Simulation summary

r2SCAN+rVV10 predicts that BaAu2SnSe3S (P1) (remark: without LO-TO splitting) has a highest Γ-point phonon frequency of 322 cm^-1.